Q: What does r²SCAN give for Rb2PaF6 (P42/mnm)?
A: The volume of the unit cell (Z = 2) is 430.0 Å³ and the volume per atom is 23.89 Å³.

Q: What does LAK give for discandium carbide (Sc2C) (P-3m1)?
A: The volume of the unit cell (Z = 1) is 55.24 Å³.

Task: estimate the DFT-LDA result for shandite-type Ni3Sn2S2 (R-3m).
Answer: unit-cell volume (hexagonal axes) 322.8 Å³ and number of atoms in the cell 21

Task: estimate the MS-B86bl result for Ta5Sb (Cmmm).
Answer: unit-cell volume 218.2 Å³ and number of formula units Z 2

Q: What does PET-OMat-S (machine-learned potential) give for MnPtBr6 (R-3) (remark: not the ground state)?
A: The unit cell volume (hexagonal axes, Z = 3) is 658.1 Å³ and the volume per atom is 27.42 Å³.

Task: estimate the AM05 result for Sc3ZnO (Pm-3m).
Answer: unit cell volume (5 atoms) 80.43 Å³ and volume per atom 16.09 Å³

Task: estimate the PET-OMat-S (machine-learned potential) result for Ta7W (C2/m).
Answer: unit-cell volume (Z = 2) 287.6 Å³ and volume per atom 17.97 Å³

Task: estimate the r2SCAN-L result for ZrRuCoAl (F-43m).
Answer: cell volume 234.3 Å³, number of atoms in the cell 16 and volume per atom 14.64 Å³

Q: What does PET-OMat-S (machine-learned potential) give for MoPt2 (Immm)?
A: The unit cell volume is 92.16 Å³ and the number of atoms in the cell is 6.

Q: What does r²SCAN give for MgFe2Cr3O8 (R-3m)?
A: The conventional cell volume (hexagonal axes) is 432.6 Å³ and the number of formula units Z is 3.

Q: What does PET-OMAD-S (machine-learned potential) give for SnSi6C2Ge5 (R3m)?
A: The cell volume V (hexagonal axes) is 784.8 Å³ and the number of formula units Z is 3.

Q: What does r²SCAN give for Zr3Co (Pnma)?
A: The unit cell volume (Z = 4) is 322.1 Å³.